First-principles data

| Compound | Space group | System | Theory | Result |
|---|---|---|---|---|
| walstromite (BaCa₂Si₃O₉) | - | - | DFT-HSE06 | calculated Eg (direct) 6.51 eV; calculated Eg^SOC 6.51 eV |
| orthorhombic Al₇P₂As₅ | #44 | neutral vacancy on the P sublattice (V_P), cell size N_atoms = 28 | optB88-vdW | M_tot per cell 0.955 μB; largest single-site spin moment (m_max) 0.063 μB |